Calculated properties

| formula | symmetry | functional | remark | magnetic moment [μB per formula unit] |
|---|---|---|---|---|
| monoclinic Fe-Ru-Pt-Ni compound Fe<sub>3</sub>Ru<sub>2</sub>Pt<sub>4</sub>Ni<sub>3</sub> | P2/m, no. 10 | EV93 | not the ground state | 13.37 |